We ran DFT-r2SCAN on W5Si3-type Cr$_5$Si$_3$ and found that its volume of the unit cell is 390.1 Å³ and its number of atoms in the cell is 32.

We ran DFT-PBE on AlTi$_2$La$_3$O$_9$ (P$\bar{3}$m1) and found that its volume of the unit cell is 179.4 Å³ and its number of atoms in the cell is 15.